Computed values

crystal; symmetry; functional; result
Sc3Au4Al7; C2/m; r²SCAN; maximum ρλ over the transport axes 43.3 ×10⁻¹⁶ Ω m²
RhCu3Al4; P4/mmm; r²SCAN; maximum ρλ over the transport axes 13.7 ×10⁻¹⁶ Ω m²
UCoGa5; P4/mmm; r²SCAN; maximum ρλ over the transport axes 20.6 ×10⁻¹⁶ Ω m²
Mn2FeSe4; C2/m; r²SCAN; "maximum ρλ over the transport axes 62.8 ×10⁻¹⁶ Ω m²; transport spin polarisation 100 %"